Simulation summary

Compound & Symmetry & measured & Theory & ΔH$_{f}$ [eV per atom] \\
\hline
SrBi3CuS6 & Pmc21 & - & r2SCAN & -0.8 \\
rock-salt ZrN & Fm-3m & formation enthalpy = -87 kcal/mol (298 K) & PBEsol & -2.0 \\